Computed values

MACE-MPA-0 (machine-learned potential) predicts that HfGeO4 (P-4m2) has a volume of the unit cell (Z = 1) of 64.71 Å³. optB88-vdW predicts that Ba3BrCl5 (Amm2) has a unit cell volume (18 atoms) of 555.8 Å³. r2SCAN+rVV10 predicts that I₂Mg₂S (P3̄m1, No. 164) has a unit cell volume of 133.8 Å³, a number of atoms in the cell of 5 and a volume per atom of 26.76 Å³. MACE-MPA-0 (machine-learned potential) predicts that AgAl₃Cu₄ (P3m1, No. 156) has a volume of the unit cell of 113.3 Å³ and a number of atoms in the cell of 8. PET-OMAD-S (machine-learned potential) predicts that C₂MoN₄RuTa₄ (Cm, No. 8) has a cell volume of 273.1 Å³, a number of formula units Z of 2 and a volume per atom of 11.38 Å³. PET-OMAD-S+D3(BJ) (machine-learned potential) predicts that BiCs₁₂Sb₃ (Pm3̄m, No. 221) has a volume of the unit cell (16 atoms) of 677.6 Å³. AM05 predicts that Ba₃O₄Pt (I4/mmm, No. 139) has a unit cell volume of 285.1 Å³ and a number of formula units Z of 2. PET-OMAD-S (machine-learned potential) gives Br₅ClRb₂Zr (I4mm, No. 107) a volume of the conventional unit cell of 586.5 Å³ and a number of formula units Z of 2. SevenNet-l3i5 (machine-learned potential) gives Ga3N2Sb (P63mc) a unit-cell volume of 194.0 Å³ and a number of formula units Z of 2. r2SCAN gives BaMg2Ag4 (I4/mmm) a unit-cell volume (Z = 2) of 313.9 Å³ and a volume per atom of 22.42 Å³. r2SCAN+rVV10 gives BeLiSb (P6₃mc, No. 186) a unit cell volume of 100.7 Å³ and a number of formula units Z of 2. PBEsol predicts that La2CuO4 (Cmce) has a volume of the conventional unit cell (28 atoms) of 373.7 Å³.